Simulation summary

1. TiPdNiAl (space group F-43m): PBEsol+DMFT Sommerfeld parameter γ 10.012 mJ/(mol K²)
2. Ga4CoLa (space group Pmma, orthorhombic): r2SCAN meta-GGA energy above the hull (EAH) 42 meV/atom, cohesive energy (E_coh) 3.81 eV/atom, DOS(EF) 0.24 per eV per atom, bare linear specific-heat coefficient γb 3.36 mJ/(mol K²), density 7.38 g/cm³
3. Sn4AgCo (space group P4/mmm, tetragonal): PBEsol+DMFT Sommerfeld parameter γ 8.802 mJ/(mol K²)
4. Cu4HfSe4 (space group I-42m): r2SCAN meta-GGA entropy of lattice vibrations at 50 K 47.7 J/(mol K), entropy of lattice vibrations at 100 K 135.0 J/(mol K), entropy of lattice vibrations at 200 K 264.6 J/(mol K), entropy of lattice vibrations at 298 K 348.3 J/(mol K), entropy of lattice vibrations at 600 K 502.2 J/(mol K), entropy of lattice vibrations at 1000 K 615.6 J/(mol K)